Calculated properties

cubic LiNbIrAl in F-43m by DFT-HSE06 → unit cell volume 228.5 Å³, number of atoms in the cell 16, volume per atom 14.28 Å³
hexagonal BaCuSb in P6_3/mmc by r2SCAN+rVV10 → unit cell volume 172.2 Å³, number of atoms in the cell 6
zinc-blende BP in F-43m by PBE+D3(BJ) → unit cell volume 91.32 Å³, number of formula units Z 4
trigonal Ac2AsH2Br in P-3m1 by PET-MAD-S 1.6 (machine-learned potential) → unit cell volume (Z = 1) 137.4 Å³, volume per atom 22.91 Å³
rhombohedral Pb4HgSe2Te3 in R3m by r2SCAN-L → unit cell volume (hexagonal axes) 958.5 Å³, number of atoms in the cell 30
monoclinic Ba2Ti3O8 in C2/m by SevenNet-l3i5 (machine-learned potential) → unit cell volume 387.2 Å³, number of atoms in the cell 26, volume per atom 14.89 Å³
VCoNiRh in Pmmm by DFT-r2SCAN → unit cell volume 47.72 Å³, number of formula units Z 1
orthorhombic InGaP2 in Pmn2_1 by MACE-MPA-0 (machine-learned potential) → unit cell volume (8 atoms) 189.9 Å³
Rb2CoI4 in P21/m by r2SCAN+U → unit cell volume 625.8 Å³, number of atoms in the cell 14
orthorhombic Ge2Sn4SiC in Amm2 by DFT-r2SCAN → unit cell volume 401.6 Å³, number of atoms in the cell 16, volume per atom 25.10 Å³
rhombohedral MgTlAs in R-3m by optB86b-vdW → unit cell volume (hexagonal axes, 18 atoms) 482.2 Å³
Sr23BeHf4O32 in Cmmm by DFT-r2SCAN → unit cell volume 2060 Å³, number of atoms in the cell 120